Crystal & Space group & Case & Method & Remark & Result \\
\hline
Mg2HfO4 & C2/m & - & DFT-HSE06 & - & ΔE$_{f}$ -3.1 eV atom⁻¹ \\
GeHK & P2$_{1}$/m & - & r²SCAN+rVV10 shifted to the HSE06 gap & - & long-wavelength index of refraction 2.72; electronic contribution to the dielectric constant 7.40; refractive index at 589 nm 3.34; Δn (long-wavelength limit) 1.019; Δn(589 nm) 2.308; direct optical absorption onset E$_{onset}$ at 1 μm⁻¹ 1.10 eV \\
Rh$_{4}$Si$_{3}$Sr & P4/mmm & neutral Sr vacancy ($\mathrm{V_{Sr}}$), supercell size: 32 atoms & HISS & - & electronic DOS in a window of about ±0.4 eV centered on the Fermi energy 0.264 states/eV per atom \\
Au$_{3}$LaSr$_{2}$ & Cmmm & - & DFT-r2SCAN & - & resistivity–mean free path product along the worst axis 21.6 ×10⁻¹⁶ Ω m² \\
O$_{11}$Sb$_{4}$Ta$_{2}$ & P$\bar{1}$ & +1.5% equibiaxial strain in (001) & AK13 & - & hole effective mass m$_{h}$* harmonically averaged over directions 2.545 m₀ \\
ZrSi$_{2}$ (zirconium disilicide) & Cmmm & - & DFT-r2SCAN & - & resistivity–mean free path product along the worst axis 33.7 ×10⁻¹⁶ Ω m² \\
CdGeAs$_{2}$(101) (I$\bar{4}$2d)/MgF$_{2}$(110) (P4$_{2}$/mnm) heterojunction & - & - & r²SCAN+rVV10 with HSE06 band edges & - & valence band offset E$_{v}$(CdGeAs$_{2}$) − E$_{v}$(MgF$_{2}$) 6.45 eV; conduction band offset E$_{c}$(CdGeAs$_{2}$) − E$_{c}$(MgF$_{2}$) -2.72 eV \\
NbOF$_{3}$ (niobium oxide trifluoride) & Cmcm & - & r²SCAN+rVV10 & - & mean atoms-in-molecules (AIM) basin volume for Nb 8.8 Å³; mean atoms-in-molecules (AIM) basin volume for O 14.1 Å³; mean atoms-in-molecules (AIM) basin volume for F 13.7 Å³ \\
HfO$_{8}$SrV$_{2}$ & C2/m & holes & HSE06 + SOC & - & 600 K Seebeck coefficient when doped to 1e+18 carriers per cubic centimeter 730 μV/K; 600 K Seebeck coefficient when doped to 1e+19 carriers per cubic centimeter 531 μV/K; 600 K Seebeck coefficient when doped to 1e+20 carriers per cubic centimeter 336 μV/K; 600 K Seebeck coefficient when doped to 1e+21 carriers per cubic centimeter 158 μV/K \\
ZrTa3Si2 & Fmm2 & - & DFT-HSE06 & doubtful: it includes the strain energy of another functional's geometry & ΔE$_{f}$ -0.7 eV atom⁻¹ \\
β-gallia & - & In–Si complex ($\mathrm{In_{Ga}}$–$\mathrm{Si_{Ga}}$) & PBE0 & - & E$_{b}$ (energy cost of separating the pair) for $\mathrm{In_{Ga}}$[0] + $\mathrm{Si_{Ga}}$[+] -> ($\mathrm{In_{Ga}}$–$\mathrm{Si_{Ga}}$)[+] 0.08 eV \\
TlBaNbSe4 & P2_1/m & - & r²SCAN+rVV10 & - & V$_{zz}$(Tl) -2.02 ×10²¹ V/m²; EFG asymmetry parameter η at the Tl site 0.44; V$_{zz}$(Ba) -4.98 ×10²¹ V/m²; EFG asymmetry parameter η at the Ba site 0.92; modulus of the barium nuclear quadrupole coupling e²Qq/h 28.4 MHz; position of the highest-frequency peak in the barium NQR spectrum 16.1 MHz \\
AsCu$_{3}$S$_{4}$ & Pmn2$_{1}$ & As vacancy ($\mathrm{V_{As}}$), under the most favorable growth conditions for the defect & r²SCAN with HSE06 band edges & further charges may be stable & midgap formation energy 1.50 eV \\
rubidium tetrachloroferrate(III) & Pnma & - & r²SCAN+U+rVV10 shifted to the HSE06 gap & - & direct optical absorption onset E$_{onset}$ at 1 μm⁻¹ 3.77 eV; computed absorption edge offset above E$_{g}$ 0.07 eV; direct optical absorption onset E$_{onset}$ at 10 μm⁻¹ 3.91 eV; direct absorption coefficient at 589 nm 0.00 per μm; theoretical maximum power conversion efficiency of a 0.5 μm thick solar cell from direct absorption 0.4 % \\
La2CrRh3As4 & P-4m2 & - & DFT-r2SCAN & - & bulk modulus B 123 GPa \\
O$_{14}$P$_{4}$SrV$_{2}$ & P$\bar{1}$ & - & r²SCAN+U & - & ΔE$_{f}$ -2.7 eV atom⁻¹ \\
CS$_{4}$Se$_{3}$Y$_{8}$ & R$\bar{3}$m & - & DFT-r2SCAN & - & mean atoms-in-molecules (AIM) basin volume for Y 15.4 Å³; mean atoms-in-molecules (AIM) basin volume for C 22.4 Å³; mean atoms-in-molecules (AIM) basin volume for Se 30.2 Å³; mean atoms-in-molecules (AIM) basin volume for S 27.9 Å³ \\
Ag$_{2}$WO$_{4}$ (silver tungsten oxide) & Pnnm & gap: HSE06, wavelength: 589, thickness: 500 & r²SCAN with independent particles and HSE06's gap, where absorption reaches 1 per μm & 0.49 eV above the gap & photon energy at α = 1 × 10⁴ cm⁻¹ 3.82 eV \\
beta-gallium(II) selenide & P6$_{3}$/mmc & Na on the Se site ($\mathrm{Na_{Se}}$), 1 of 16 replaced & RS-DDH & - & computed HOMO-LUMO gap 0.000 eV \\
Si$_{2}$N$_{2}$O (disilicon dinitride oxide) & Cmc2$_{1}$ & F–H complex ($\mathrm{F_{O}}$–$\mathrm{H_{i}}$) & DFT-HSE06 & the host may rearrange around F_O–H_i(0) & E$_{b}$ (energy cost of separating the pair) for Fermi energy at mid-gap 1.84 eV \\
NbVIr10 & C2/m & on the lattice of ZrNbIr10 & DFT (LDA) & - & computed energy band gap 0.0 eV \\
Nb3Te & Pm-3n & - & PBEsol + SOC & - & bulk resistivity at room temperature 32 uOhm cm \\
AsCoO$_{4}$ & Imma & - & r²SCAN+U & - & m$_{e}$*[001] 1.2 m₀; m$_{e}$*[100] 1.4 m₀; electron effective mass m$_{e}$* along the b direction 1.5 m₀ \\
CaSeO$_{4}$ (calcium selenate) & Cmce & - & DFT-r2SCAN & - & d$_{NN}$(Se–O) 1.64 angstrom; d$_{NN}$(Ca–O) 2.37 angstrom \\